Computed values

Al₂LaCaSi₂ in P-3m1, no. 164
functional: DFT-r2SCAN
electronic density of states at the Fermi level N(EF): 0.42 per eV per atom

PtNi₆Ge₄ in P3m1, no. 156, Sb_Ge defect (site 1 of 4), 1 in 12
functional: optB88-vdW
mean density of states in a window of roughly ±0.4 eV centred on EF: 0.495 states/eV per atom